{"compound": "AlTa4C3 MAX phase", "system": "C 1s level, reference: graphite, in space group 194", "method": "r2SCAN", "BE relative to E_F [eV]": 283.31, "BE shift [eV]": -1.09, "initial-state core-level shift [eV]": 0.08, "final-state screening contribution to the chemical shift [eV]": -1.17}
{"compound": "InSbS4", "space_group": "P2/m", "method": "r²SCAN and r²SCAN+rVV10", "frequency of the highest polar LO mode [cm^-1]": 353}
{"compound": "a-GeAsS (atomic ratio Ge:As:S = 26:39:35)", "method": "r²SCAN+rVV10", "remark": "a learned potential made the glass", "average As Born effective charge Z* [e]": 0.08, "average Ge Born effective charge Z* [e]": 2.28, "average S Born effective charge Z* [e]": -1.81}
{"compound": "HgCd3O4", "space_group": "Pmn21", "method": "r2SCAN", "E_f [eV atom⁻¹]": -0.9}
{"compound": "GdNi12B6 (gadolinium nickel boride)", "space_group": "R-3m", "method": "r2SCAN", "Gd 5d contribution to N(E_F) in states per eV per Gd atom": 0.40, "Gd 4f contribution to N(E_F) in states per eV per Gd atom": 0.031, "Ni 3d contribution to N(E_F) in states per eV per Ni atom": 0.51, "B 2p contribution to N(E_F) in states per eV per B atom": 0.28}
{"compound": "YSe2 (yttrium diselenide)", "space_group": "C2/m", "system": "temperature: 300", "method": "Boltzmann equation in PET-MAD, on a structure that the potential relaxed and DFT didn't", "Tr(κ_L)/3 at room temperature (BTE, ML interatomic potential) [W m⁻¹ K⁻¹]": 3.61, "BTE-calculated κ_latt in the direction of easiest heat flow at room temperature (ML interatomic potential) [W m⁻¹ K⁻¹]": 4.16, "smallest eigenvalue of κ_lat (ML potential, phonon BTE, T = 300 K) [W m⁻¹ K⁻¹]": 3.07, "ratio of maximum to minimum directional lattice thermal conductivity at room temperature from the Boltzmann transport equation with a machine learning interatomic potential": 1.35, "isotropic average of κ_l at room temperature in the absence of isotopic disorder (MLFF-based Boltzmann transport calculation) [W m⁻¹ K⁻¹]": 3.65, "average phonon linewidth as a percentage of frequency at room temperature from a BTE calculation with a machine learning potential (MLP) [%]": 1.65}
{"compound": "tetragonal IrV", "system": "+3.6% [110]/[001] shear strain", "method": "PBEsol", "remark": "without LO-TO splitting", "highest phonon wavenumber at q = 0 (without LO–TO splitting) [cm^-1]": 255}
{"compound": "Ba3Bi2TeO9", "space_group": "P-3c1", "system": "holes", "method": "r²SCAN+SOC", "S at carrier concentration 1e+18 cm⁻³ and T = 600 K [uV/K]": 702, "S at carrier concentration 1e+19 cm⁻³ and T = 600 K [uV/K]": 503, "S at carrier concentration 1e+20 cm⁻³ and T = 600 K [uV/K]": 305, "S at carrier concentration 1e+21 cm⁻³ and T = 600 K [uV/K]": 108}
{"compound": "Rb3NpCl7 (rubidium neptunium chloride)", "space_group": "Cm", "method": "r²SCAN+rVV10", "theoretical bandgap [eV]": 1.6}
{"compound": "Zn3Cd3SeTe5", "space_group": "P3m1", "system": "P = 1.5 GPa", "method": "r2SCAN", "lowest ω_opt(Γ) (< 0 if imaginary) [cm^-1]": 18.64}
{"compound": "Sn2STe", "space_group": "R-3m", "method": "r2SCAN", "cell volume per atom [Å3/atom]": 28}
{"compound": "C4H12Cl4S2Zr", "space_group": "Cc", "method": "r²SCAN+rVV10", "mean Zr Bader volume [Å3]": 12.2, "mean C Bader volume [Å3]": 11.0, "mean H Bader volume [Å3]": 6.5, "mean S Bader volume [Å3]": 23.1, "mean Cl Bader volume [Å3]": 33.1}